Calculated properties

[PBEsol] AlCu₃Co (I4mm, no. 107): unit-cell volume (10 atoms) = 117.3 Å³, volume per atom = 11.73 Å³
[PET-OMAD-S (machine-learned potential)] Ga₆N₄PAs (P3m1, no. 156): unit-cell volume (12 atoms) = 171.0 Å³, volume per atom = 14.25 Å³
[PET-OMat-S (machine-learned potential)] Ga₂Al₂AsBi₃ (P3m1, no. 156): unit-cell volume = 249.5 Å³, number of formula units Z = 1, volume per atom = 31.19 Å³
[PBEsol] Nb₃Zr₄N₇ (C2/m, no. 12): unit-cell volume = 315.4 Å³, number of atoms in the cell = 28, volume per atom = 11.27 Å³
[PBE+D3(BJ)] Sn₂PbCaO₆ (Pmm2, no. 25): unit-cell volume (10 atoms) = 139.2 Å³
[r2SCAN] Sn₃AuSr (Cmmm, no. 65): unit-cell volume (Z = 4) = 563.8 Å³
[MS0] Al₄GaInP₆ (P3m1, no. 156): unit-cell volume (12 atoms) = 256.3 Å³
[r2SCAN] ZrPbO₃ (Pnma, no. 62): unit-cell volume = 282.9 Å³, number of formula units Z = 4, volume per atom = 14.15 Å³
[r2SCAN+U+rVV10] RbInCrBr6 (P312): unit-cell volume = 312.0 Å³, number of atoms in the cell = 9
[LDA] TaZrSi₂ (P2₁/m, no. 11): unit-cell volume = 125.9 Å³, number of atoms in the cell = 8
[r2SCAN+rVV10] InMnBiTe₄ (P3m1, no. 156): unit-cell volume = 467.2 Å³, number of atoms in the cell = 14
[PET-OMat-S (machine-learned potential)] Y3Hg2In (P4/mmm): unit-cell volume (Z = 1) = 156.8 Å³
[HSE06] SnSi₂Se₆ (C2/c, no. 15): unit-cell volume (36 atoms) = 1021 Å³, volume per atom = 28.36 Å³
[rVV10] C7H8N4S (P21): unit-cell volume (Z = 2) = 398.2 Å³
[PBEsol] CoCrB (Fmmm, no. 69): unit-cell volume (Z = 8) = 209.4 Å³
[r2SCAN] BaSi₆N₈O (Imm2, no. 44): unit-cell volume (Z = 2) = 381.9 Å³
[HSE06+D3] W₂S₃Te (Pm, no. 6): unit-cell volume (6 atoms) = 119.1 Å³
[r2SCAN+U] Mn₃Ca₂Sr₂O₉ (Imm2, no. 44): unit-cell volume (Z = 2) = 396.5 Å³
[r2SCAN+rVV10] Cu₃AsTe₄ (I-42m, no. 121): unit-cell volume = 417.1 Å³, number of formula units Z = 2
[vdW-DF3-opt1] Rh₃CoSi₈ (P422, no. 89): unit-cell volume (12 atoms) = 163.6 Å³, volume per atom = 13.63 Å³
[r2SCAN] GaYO₃ (P6₃/mmc, no. 194): unit-cell volume = 123.6 Å³, number of formula units Z = 2
[PBEsol] Zn₂Er (Imma, no. 74): unit-cell volume (Z = 4) = 230.6 Å³
[rVV10] WTe2 (Pmn21): unit-cell volume (Z = 4) = 324.5 Å³
[PBE] Bi₄ReMnSr₂ (I-4m2, no. 119) (remark: doubtful): unit-cell volume = 462.3 Å³, number of formula units Z = 2, volume per atom = 28.90 Å³